Computed values

compound	symmetry	theory	mean Bader charge (Ca) [e]	mean Bader charge (Al) [e]	mean Bader charge (Sb) [e]	mean Bader charge (O) [e]
AlCa2O6Sb	P21/c	r2SCAN	1.60	2.60	3.08	-1.48